DFT results

Compound	Space group	System	Functional	Result
monoclinic LuYLi6Sb4	C2/m, no. 12	-	DFT (r2SCAN)	lowest optical phonon at the zone centre (negative if imaginary) 62.83 cm⁻¹
CuPZr$_2$	Amm2	-	DFT (r2SCAN)	mean Bader charge (Zr) 1.39 e; mean Bader charge (Cu) -1.10 e; mean Bader charge (P) -1.68 e
Ca$_2$Ga$_4$GePt$_3$	P-4m2	-	DFT (r2SCAN)	interband ε2 (3 eV) 7.5; interband ε2 (5 eV) 6.5
ilmenite-type ZnSiO3	R-3	-1.5% uniaxial strain along [1-100]	DFT-PBEsol	lowest optical phonon at the zone centre (negative if imaginary) 142.0 cm⁻¹